First-principles data

formula & symmetry & functional & remark & shortest Ge–neighbor distance in the first coordination shell [Å] & maximum distance from Ge to its first-shell neighbors [Å] \\
\hline
MgGeN₂ (magnesium germanium nitride) & R3m, rhombohedral & DFT-PBEsol & doubtful & 1.759 & 1.759 \\